Computed values

* CaNRhSi (space group P4/nmm, #129): PBEsol+DMFT electronic specific-heat coefficient γ 0.832 mJ/(mol K²)
* Cu2Ga5Y (space group Immm, #71): DFT (r2SCAN) energy above the convex hull 73 meV/atom, atomisation energy per atom 3.57 eV/atom, DOS(EF) 0.24 per eV per atom, bare Sommerfeld coefficient 4.56 mJ/(mol K²), mass per unit volume 7.05 g cm⁻³
* GaGeSe (space group R-3m): r²SCAN+rVV10 heat capacity at constant volume (50 K) 23.1 J/(mol K), heat capacity at constant volume (100 K) 46.2 J/(mol K), heat capacity at constant volume (200 K) 64.5 J/(mol K), heat capacity at constant volume (298 K) 69.9 J/(mol K), heat capacity at constant volume (600 K) 73.5 J/(mol K), heat capacity at constant volume (1000 K) 74.4 J/(mol K)
* CdAlAsS (space group R3m): DFT (PBEsol) lowest zone-center optical phonon frequency (negative if imaginary) 54.64 cm⁻¹, average linear thermal expansion coefficient at room temperature 4.847 10⁻⁶/K, mode-averaged Grüneisen parameter at room temperature 0.610, heat capacity at constant pressure (300 K) 90.44 J/(mol K), entropy at 298.15 K 125.80 J/(mol K)
* NiSb4Te7 (space group P-3m1), at 2 GPa: PBEsol+DMFT electronic specific-heat coefficient γ 20.14 mJ/(mol K²)
* Ba2GaSn3 (space group P3m1), element: Ga: r²SCAN, harmonic, at constant volume harmonic heat capacity CV at 298 K (r2SCAN) 146.4 J/(mol K)
* C2NbTa2 (space group C2/c, #15): DFT (r2SCAN) energy above the convex hull 52 meV/atom, atomisation energy per atom 8.17 eV/atom, DOS(EF) 0.33 per eV per atom, bare Sommerfeld coefficient 3.90 mJ/(mol K²), mass per unit volume 12.27 g cm⁻³, ΔHf (incl. SOC) -0.653 eV/atom
* Al5Co6Hf (space group Cmmm, #65): DFT (r2SCAN) energy above the convex hull 42 meV/atom, atomisation energy per atom 4.89 eV/atom, DOS(EF) 0.24 per eV per atom, bare Sommerfeld coefficient 6.8 mJ/(mol K²), mass per unit volume 7.57 g cm⁻³, ΔHf (incl. SOC) -0.504 eV/atom